Task: estimate the r2SCAN+rVV10 result for Ba3Ga2As4 in C2/c, #15.
Answer: me* 0.49 mₑ

Task: estimate the r²SCAN result for La4Si2O7S3 in I41/amd, #141.
Answer: me* 4.30 mₑ